Computed values

Compound  Symmetry  Functional  E(VB) − E(VB−1) in the spin channel of the valence-band maximum [eV]
TlAgFe2Br8  C2/m  r²SCAN+U+rVV10  0.03
SrRuF5  C2/c  DFT-r2SCAN  0.37
BiSc2OsO8  Cmmm  DFT-r2SCAN  0.17
Cs2Sc2USe6  C2/m  r²SCAN+rVV10  0.00